Calculated properties

hexagonal BaAuBi (P6_3/mmc)
functional: r²SCAN+rVV10
C_abs/V of a small sphere in water (400–700 nm): 16 μm²/μm³
C_abs/V of a small sphere in water (700–1350 nm): 2.1 μm²/μm³